Calculated properties

C5H6N2 (space group P212121) | r²SCAN+rVV10 | calculated Eg (direct): 3.78 eV
MoxSi1−xTe2 (x = 0.933) (space group P63/mmc), chemically disordered alloy | r²SCAN+rVV10 | mixing enthalpy: 29.1 meV atom⁻¹ | regular-solution interaction parameter: 1.402 eV per shared site | D_calc: 7.42 g/cm3 | excess volume relative to Vegard's law: 0.4 %
Ag0.5Hf0.5 (space group P63/mmc), random alloy | DFT (r2SCAN) | mixing enthalpy: 120.3 meV atom⁻¹ | regular-solution interaction parameter: 0.481 eV per shared site | D_calc: 12.19 g/cm3 | excess volume relative to Vegard's law: -1.1 %
ZnMgSe2 (space group Cm), holes in the valence band | HSE06+SOC | thermoelectric power at 600 K and a carrier density of 1e+18 cm⁻³: 643 μV K⁻¹ | thermoelectric power at 600 K and a carrier density of 1e+19 cm⁻³: 446 μV K⁻¹ | thermoelectric power at 600 K and a carrier density of 1e+20 cm⁻³: 254 μV K⁻¹ | thermoelectric power at 600 K and a carrier density of 1e+21 cm⁻³: 100 μV K⁻¹